Compound, Method, Remark, Valence band discontinuity ΔE_v (positive if higher in the film) [eV], Conduction band discontinuity ΔE_c (positive if higher in the film) [eV]
cubic ZrO₂ (110) on ferroelectric orthorhombic HfO₂ (110), r2SCAN+rVV10 with HSE06 band edges, -, 0.28, -0.77
SiS₂ (010) on CaCO₃ (101̄4), r2SCAN+rVV10 with HSE06 band edges, -, 0.32, -2.94
SrTiO₃ (110) on Y₂O₃ (110), r2SCAN+rVV10 with HSE06 band edges, -, 0.17, -2.17
"BP (111)A on Al₅C₃N (0001), fit 2", r2SCAN+rVV10 with HSE06 band edges, -, 0.927, 0.576
rhombohedral Al₂O₃ (112̄3) on CaGeN₂ (110), r2SCAN+rVV10 with HSE06 band edges, -, -2.42, 1.76
P21/c SrNb2O6(011) on P21/c Ba2Bi2O5(100), r2SCAN+rVV10 with HSE06 band edges, -, -1.18, 0.603
TiO₂ (101) [I4₁/amd] on trigonal La₂O₃ (0001), r2SCAN+rVV10 with HSE06 band edges, -, -0.592, -2.27
NbRuSb (110) on MgSc₂S₄ (110), r2SCAN+rVV10 with HSE06 band edges, -, 2.20, 0.58
AuI (001) on AlN (101̄0), r2SCAN+rVV10 with HSE06 band edges, -, 1.40, -2.14
CaGa₂As₂ (101̄4) on Y₂SiO₅ (111̄), r2SCAN+rVV10 with HSE06 band edges, -, 5.27, -0.88
LiC (112) on Ag₂BaS₂ (0001), r2SCAN+rVV10 with HSE06 band edges, -, -1.80, 0.856
hexagonal MoS₂ (0001) on MoO₃ (100), r2SCAN+rVV10 with HSE06 band edges, -, 2.83, 1.07
BiCuS₂ (001) on SnF₄ (001), r2SCAN+rVV10 with HSE06 band edges, -, 4.86, 0.517
AlAs (110) on CaO (100), r2SCAN+rVV10 with HSE06 band edges, -, 2.36, -0.970
CaF₂ (110) on cubic CdSe (110), r2SCAN+rVV10 with HSE06 band edges, -, -3.63, 4.48
LuNbO₄ (010) on BaNiF₆ (101̄0), r2SCAN+rVV10 with HSE06 band edges, -, 2.53, 3.75
"CaF₂ (110) on NdGaO₃ (001), fit 2", r2SCAN+rVV10 with HSE06 band edges, 4f levels left out, -3.30, 0.521
MgSe (100) on Mg₃NF₃ (100), r2SCAN+rVV10 with HSE06 band edges, -, 1.20, -1.74
"P-421m BaSe3(100) on Fm-3m MgS(100), fit 2", r2SCAN+rVV10 with HSE06 band edges, -, 0.257, -1.72
I-42d CdSnP2(110) on R3m MoS2(0001), r2SCAN+rVV10 with HSE06 band edges, -, 0.07, -0.14
Ca₂Ta₂O₇ (100) on Ca₄P₂O (001), r2SCAN+rVV10 with HSE06 band edges, -, -2.13, -0.46
"PbTe (110) on SnO₂ (100), fit 3", r2SCAN+rVV10 with HSE06 band edges, -, 3.07, 0.598
BaGeO₃ (001) on KTbS₂ (101̄4), r2SCAN+rVV10 with HSE06 band edges, 4f levels left out, -2.25, 0.116
AgAlO₂ (101̄0) on LaOF (100), r2SCAN+rVV10 with HSE06 band edges, -, -0.37, -3.89
Fd-3m Si(110) on Pna21 LiB3O5(100), r2SCAN+rVV10 with HSE06 band edges, -, 5.20, -2.10
"ilmenite-type CaSnO₃ (101̄4) on CaS (100), fit 2", r2SCAN+rVV10 with HSE06 band edges, -, -2.06, -0.657
Fm-3m NaCl(100) on Cm InGa3N4(010) [wurtzite (11-20)], r2SCAN+rVV10 with HSE06 band edges, -, -2.90, 1.59
XeF₃ (101̄) on Ag₂O₃ (110), r2SCAN+rVV10 with HSE06 band edges, -, -0.20, 2.33
Ag₂BaSnS₄ (001) on Zr₃GeO₈ (001), r2SCAN+rVV10 with HSE06 band edges, -, 3.38, -1.02
"I-42d CdSnAs2(100) on F-43m CuI(100), fit 2", HSE06, not checked against measurements, 0.64, -1.72
Mg₃NF₃ (100) on SrTiO₃ (100), r2SCAN+rVV10 with HSE06 band edges, -, -0.113, 2.03
InS (101) on AlN (0001)A, r2SCAN+rVV10 with HSE06 band edges, -, 1.47, -2.28